Simulation summary

Formula & Space group & Theory & Shortest interatomic contact [Å] \\
\hline
monoclinic BaGaTaO$_5$ & #15 & HSE06 & 1.855 \\